Calculated properties

HfZrRhPd (F-43m) by r2SCAN => E$_{f}$ -0.71 eV/atom